First-principles data

We ran PET-MAD-S 1.6 (machine-learned potential) on SrCaMgH6 (P3m1) and found that its formation energy is -0.48 eV/atom.